First-principles data

formula  space group  method  result
As2S  P2_1/m  r2SCAN+rVV10  atomic volume 24.1 A^3/atom
ZnNbVO6  Cm  hybrid DFT (HSE06)  calculated bandgap energy 3.78 eV
ZrGeO4  I4_1/a  DFT (PBEsol)  shear modulus (VRH average) 92.11 GPa; aggregate Young's modulus Y (VRH) 243.0 GPa; c11 407.0 GPa; c12 174.6 GPa; c13 136.8 GPa
TaOBr3  P4_2/mnm  r2SCAN+rVV10  net spin moment 0.00 μB/atom